{"compound": "Al₂InSbAs₂", "space_group": "I4̄m2, tetragonal", "method": "DFT (PBEsol)", "remark": "without LO-TO splitting", "highest Γ-point phonon frequency [cm⁻¹]": 351}